First-principles data

When YbYGe2O7 (C2) is calculated with r2SCAN, the energy above the convex hull is 36 meV atom⁻¹, the atomisation energy per atom is 5.80 eV per atom, the calculated density is 5.66 g/cc and the formation energy E_f calculated with spin–orbit coupling (SOC) is -2.736 eV per atom. We ran r2SCAN+rVV10 on Fr4RbBr4 (I4/m) and found that its net spin moment is 0.1 μB per atom. We ran r2SCAN on Zr2Sn (Pnma) and found that its elastic constant C44 is 64.2 GPa, its elastic constant C55 is 37.0 GPa and its elastic constant C66 is 67.9 GPa. We ran HSE06+SOC on electrons in SrP2 (P21/c) and found that its Seebeck coefficient S at T = 600 K and doping concentration 1e+18 cm⁻³ is -529 μV/K, its Seebeck coefficient S at T = 600 K and doping concentration 1e+19 cm⁻³ is -334 μV/K, its Seebeck coefficient S at T = 600 K and doping concentration 1e+20 cm⁻³ is -164 μV/K and its Seebeck coefficient S at T = 600 K and doping concentration 1e+21 cm⁻³ is -83 μV/K.